First-principles data

[r²SCAN with spin–orbit coupling] AsOF (Cc): hole-band spin splitting = 0.00 meV, CB spin splitting = 83 meV
[r²SCAN with spin–orbit coupling] MgBr2 (R-3m): hole-band spin splitting = 0.00 meV, valence-band spin-splitting constant = 0.00 eV Å, CB spin splitting = 0.00 meV, CB spin-splitting coefficient α = 0.00 eV Å
[r²SCAN with spin–orbit coupling] Cs3HgCd2F9 (P-3m1): hole-band spin splitting = 0.00 meV, valence-band spin-splitting constant = 0.00 eV Å, CB spin splitting = 0.00 meV, CB spin-splitting coefficient α = 0.00 eV Å
[r²SCAN with spin–orbit coupling] ScInSe3 (Cmc21): hole-band spin splitting = 0.00 meV, valence-band spin-splitting constant = 0.09 eV Å, CB spin splitting = 0.00 meV, CB spin-splitting coefficient α = 0.07 eV Å
[r²SCAN with spin–orbit coupling] RbCaGaF6 (Imma): hole-band spin splitting = 0.00 meV, valence-band spin-splitting constant = 0.00 eV Å, CB spin splitting = 0.00 meV, CB spin-splitting coefficient α = 0.00 eV Å
[r²SCAN with spin–orbit coupling] C16H16N4O6S2 (P-1): hole-band spin splitting = 0.00 meV, valence-band spin-splitting constant = 0.00 eV Å, CB spin splitting = 0.00 meV, CB spin-splitting coefficient α = 0.00 eV Å
[r²SCAN with spin–orbit coupling] C10H8CdN2O2S2 (P21/c): hole-band spin splitting = 0.00 meV, valence-band spin-splitting constant = 0.00 eV Å, CB spin splitting = 0.00 meV, CB spin-splitting coefficient α = 0.00 eV Å
[r²SCAN with spin–orbit coupling] CsHSi2O5 (Pnma): hole-band spin splitting = 0.00 meV, valence-band spin-splitting constant = 0.00 eV Å, CB spin splitting = 0.00 meV, CB spin-splitting coefficient α = 0.00 eV Å
[r²SCAN with spin–orbit coupling] C13H10BrClN2PdS (P-1): hole-band spin splitting = 0.00 meV, valence-band spin-splitting constant = 0.00 eV Å, CB spin splitting = 0.00 meV, CB spin-splitting coefficient α = 0.00 eV Å
[r²SCAN with spin–orbit coupling] NH4I (P4/nmm): hole-band spin splitting = 0.00 meV, valence-band spin-splitting constant = 0.00 eV Å, CB spin splitting = 0.00 meV, CB spin-splitting coefficient α = 0.00 eV Å
[r²SCAN with spin–orbit coupling] Rb2YGaCl6 (R-3): hole-band spin splitting = 0.00 meV, valence-band spin-splitting constant = 0.00 eV Å, CB spin splitting = 0.00 meV, CB spin-splitting coefficient α = 0.00 eV Å
[r²SCAN with spin–orbit coupling] Sr3In2As4 (C2/m): hole-band spin splitting = 0.00 meV, valence-band spin-splitting constant = 0.00 eV Å, CB spin splitting = 0.00 meV, CB spin-splitting coefficient α = 0.00 eV Å
[r²SCAN with spin–orbit coupling] RbK2YF6 (P21/c): hole-band spin splitting = 0.00 meV, valence-band spin-splitting constant = 0.00 eV Å, CB spin splitting = 0.00 meV, CB spin-splitting coefficient α = 0.00 eV Å
[r²SCAN with spin–orbit coupling] CsYBeF6 (P21/m): hole-band spin splitting = 0.00 meV, valence-band spin-splitting constant = 0.00 eV Å, CB spin splitting = 0.00 meV, CB spin-splitting coefficient α = 0.00 eV Å
[r²SCAN with spin–orbit coupling] Ba6Sb2PN (P21/c): hole-band spin splitting = 0.00 meV, valence-band spin-splitting constant = 0.00 eV Å, CB spin splitting = 0.00 meV, CB spin-splitting coefficient α = 0.00 eV Å
[r²SCAN with spin–orbit coupling] C12H14Cl2N6O4 (P-1): hole-band spin splitting = 0.00 meV, valence-band spin-splitting constant = 0.00 eV Å, CB spin splitting = 0.00 meV, CB spin-splitting coefficient α = 0.00 eV Å
[r²SCAN with spin–orbit coupling] AlAsSe4 (C2/c): hole-band spin splitting = 0.00 meV, valence-band spin-splitting constant = 0.00 eV Å, CB spin splitting = 0.00 meV, CB spin-splitting coefficient α = 0.00 eV Å
[r²SCAN with spin–orbit coupling] C7H8AgN5O3 (P-1): hole-band spin splitting = 0.00 meV, valence-band spin-splitting constant = 0.00 eV Å, CB spin splitting = 0.00 meV, CB spin-splitting coefficient α = 0.00 eV Å
[r²SCAN with spin–orbit coupling] KBi(IO3)3(OH) (P-1): hole-band spin splitting = 0.00 meV, valence-band spin-splitting constant = 0.00 eV Å, CB spin splitting = 0.00 meV, CB spin-splitting coefficient α = 0.00 eV Å
[r²SCAN with spin–orbit coupling] Rb2PdSe2 (Immm): hole-band spin splitting = 0.00 meV, valence-band spin-splitting constant = 0.00 eV Å, CB spin splitting = 0.00 meV, CB spin-splitting coefficient α = 0.00 eV Å
[r²SCAN with spin–orbit coupling] SrAl2(P2O7)2 (P-1): hole-band spin splitting = 0.00 meV, valence-band spin-splitting constant = 0.00 eV Å, CB spin splitting = 0.00 meV, CB spin-splitting coefficient α = 0.00 eV Å
[r²SCAN with spin–orbit coupling] NaZnAsSe3 (P21/m): hole-band spin splitting = 0.00 meV, valence-band spin-splitting constant = 0.00 eV Å, CB spin splitting = 0.00 meV, CB spin-splitting coefficient α = 0.00 eV Å
[r²SCAN with spin–orbit coupling] Ca6N3HI2 (P-3m1): hole-band spin splitting = 0.00 meV, valence-band spin-splitting constant = 0.00 eV Å, CB spin splitting = 0.00 meV, CB spin-splitting coefficient α = 0.00 eV Å
[r²SCAN with spin–orbit coupling] LiCuTe (P4/nmm): hole-band spin splitting = 0.00 meV, valence-band spin-splitting constant = 0.00 eV Å, CB spin splitting = 0.00 meV, CB spin-splitting coefficient α = 0.00 eV Å